1. CaCuSi [Imm2]: r2SCAN 3d orbital population per Cu atom (occupied states) 9.8, mean energy of the filled copper 3d states measured from the Fermi level -3.23 eV, 3p orbital population per Si atom (occupied states) 3.8, mean energy of the filled silicon 3p states measured from the Fermi level -2.43 eV
2. hexagonal La5MgSn3 [P6_3/mcm]: r2SCAN total spin magnetization with SOC 2.87 μB per formula unit